Computed values

Compound	Space group	Case	Method	Remark	Result
tetragonal Ti2MnCoPt2Al2	P-4m2, #115	-	r²SCAN	-	sizes of spin moments (with spin-orbit coupling, Co) 1.65 μB
tetragonal Ti2PdPtCu2In2	P-4m2, #115	-	r²SCAN	-	mean Bader basin volume (Ti) 10.5 Å³; mean Bader basin volume (Pd) 20.1 Å³; mean Bader basin volume (Pt) 22.7 Å³; mean Bader basin volume (Cu) 14.6 Å³; mean Bader basin volume (In) 16.6 Å³
monoclinic MnTi2Se4	C2/m, #12	↑↑↓ spin order	PBEsol	-	largest spin moment on one atom 3.554 μB; energy relative to the parallel start 25.93 meV per Mn atom; density of states within about 0.4 eV of the Fermi level 0.622 states/eV per atom; spin polarisation near the Fermi level -3.77 %
monoclinic RbNpN2	C2/m, #12	-	r²SCAN	-	mean Bader charge (Rb) 0.78 e; mean Bader charge (Np) 2.18 e; mean Bader charge (N) -1.48 e
tetragonal TaFeNi2	I4/mmm, #139	-	BEEF-vdW	-	density of states within about 0.4 eV of the Fermi level 0.764 states/eV per atom; spin polarisation near the Fermi level -52.81 %; largest spin moment on one atom 1.892 μB
trigonal CdZn4S5(11-20) surface	P3m1, #156	-	r²SCAN	-	surface energy 0.4 J/m²
orthorhombic Mg3AuSn	Pmma, #51	-	r²SCAN	-	plasma frequency 6.75 eV; rms Fermi velocity 10.7 ×10⁵ m/s; resistivity times mean free path 12.2 ×10⁻¹⁶ Ω m²; lowest plasma frequency 5.15 eV; highest plasma frequency 8.69 eV; resistivity times mean free path along best axis 8.05 ×10⁻¹⁶ Ω m²
TiV	P21/m	-	r²SCAN	-	states at the Fermi level 1.07 per eV per atom
trigonal AgPbBiCl6	P-31c, #163	-	r²SCAN+rVV10	-	mean Bader basin volume (Ag) 19.1 Å³; mean Bader basin volume (Pb) 24.5 Å³; mean Bader basin volume (Bi) 20.2 Å³; mean Bader basin volume (Cl) 31.9 Å³
trigonal In2Ga2As3Sb	P3m1, #156	P = 2 GPa	r²SCAN	-	lowest optical phonon at the zone centre (negative if imaginary) 27.85 cm⁻¹
BaFe2(PO4)2	P1	-	r²SCAN+U	-	shear modulus 41.7 GPa; Young's modulus 106 GPa; Poisson ratio 0.27; density 4.51 g/cm³; hydrostatic bulk modulus 65.7 GPa; universal anisotropy index 0.94
monoclinic Mg2NbPt3Sb3	Cc, #9	-	r²SCAN	-	field gradient Vzz (Nb) -0.93 ×10²¹ V/m²; field gradient's asymmetry (Nb) 0.42; quadrupole coupling size (Nb) 7.20 MHz; highest NQR line (Nb) 1.18 MHz
monoclinic Cd3SSeTe	Cm, #8	-	LDA	-	lowest optical phonon at the zone centre (negative if imaginary) 37.83 cm⁻¹
orthorhombic Ba8Au3In2	Cmmm, #65	-	r²SCAN	-	electrons per atom (filled shells, Ba 5p) 6.0; band centre from the Fermi level (filled shells, Ba 5p) -14.48 eV; electrons per atom (filled shells, Au 5d) 9.9; band centre from the Fermi level (filled shells, Au 5d) -4.58 eV; electrons per atom (filled shells, In 5s) 1.7; band centre from the Fermi level (filled shells, In 5s) -4.97 eV
trigonal Cs3PbZn2F9	P-3m1, #164	-	r²SCAN	-	mean electron mass 0.54 electron masses
I4/mcm SrS2(100)/P4/nmm BiOCl(001) stack, fit 2	-	-	r²SCAN+rVV10 with HSE06 band edges	-	valence offset (film less substrate) 3.11 eV; conduction offset (film less substrate) 2.12 eV
monoclinic CsRb2PuI8	P2/m, #10	-	r²SCAN+U	-	net moment 0.0 μB per atom
monoclinic KCa5Mg5AlSi12O36	C2, #5	-	HSE06	-	calculated band gap 7.0 eV
trigonal LiGaHfCl6	P-31c, #163	-	r²SCAN+rVV10	-	field gradient Vzz (Cl) 6.38 ×10²¹ V/m²; field gradient's asymmetry (Cl) 0.50; quadrupole coupling size (Cl) 12.6 MHz; highest NQR line (Cl) 6.55 MHz
Sr2CoGe2	C2/m	-	r²SCAN	-	field gradient Vzz (Co) -4.14 ×10²¹ V/m²; field gradient's asymmetry (Co) 0.36; quadrupole coupling size (Co) 42.0 MHz; highest NQR line (Co) 8.89 MHz
BaZnTe2O7	Ama2	-3% biaxial strain in the (001) plane	PBEsol	without LO-TO splitting	top optical phonon 790 cm⁻¹
monoclinic Cu2CdSnSTe3	Cm, #8	P = 1 GPa	MACE-MPA-0 (machine-learned potential)	-	volume 28 Å³ per atom
triclinic CuSeO4·5H2O	P-1, #2	-	r²SCAN+rVV10	-	electron density of states mass 13 m_e; effective density of conduction states at 300 K 1.2e+21 per cm³; distance to the next conduction band of its spin 0.00 eV; distance to the conduction bottom of the other spin 1.74 eV; hole density of states mass 15 m_e; effective density of valence states at 300 K 1.4e+21 per cm³
trigonal Rh2Ti4S9	P-3c1, #165	-	r²SCAN	-	plasma frequency 1.27 eV; rms Fermi velocity 1.66 ×10⁵ m/s; resistivity times mean free path 54.2 ×10⁻¹⁶ Ω m²; lowest plasma frequency 0.85 eV; highest plasma frequency 1.85 eV; resistivity times mean free path along best axis 27.3 ×10⁻¹⁶ Ω m²